DFT results

## monoclinic Tl<sub>3</sub>Pm<sub>2</sub>HoSe<sub>6</sub> [C2/m, #12]
r2SCAN+rVV10 shifted to the HSE06 gap results
zero-frequency electronic refractive index: 2.74
clamped-ion dielectric permittivity ε(∞): 7.53
n at 589 nm: 3.02
birefringence in the long-wavelength limit: 0.065
Δn(589 nm): 0.084
direct absorption edge (α = 1 μm⁻¹): 2.69 eV